Simulation summary

* CsLa(SeO3)2 (C2/c, No. 15): r2SCAN meta-GGA conventional cell volume 745.6 Å³, number of formula units Z 4
* PbCu2(AsO4)(OH)3·2H2O (P21/c, No. 14): r2SCAN+rVV10 conventional cell volume 812.0 Å³, number of formula units Z 4
* rock-salt AlP (Fm-3m): PET-MAD-S 1.6 (machine-learned potential) conventional cell volume (8 atoms) 129.3 Å³
* Ca2Cu4AlSi3 (P-4m2): r2SCAN meta-GGA conventional cell volume (Z = 1) 162.5 Å³
* Y3Sc4N7 (C2/m): PET-OMat-S+D3(BJ) (machine-learned potential) conventional cell volume 352.4 Å³, number of atoms in the cell 28
* SrAgAl6 (P4/mmm, No. 123): r2SCAN meta-GGA conventional cell volume (8 atoms) 165.5 Å³
* ZrSnS2Se2 (Pm, No. 6): PBE+D3(BJ) conventional cell volume 143.5 Å³, number of atoms in the cell 6
* VIr2Si3 (R3m, No. 160): DFT (PBEsol) conventional cell volume (hexagonal axes) 275.5 Å³, number of atoms in the cell 18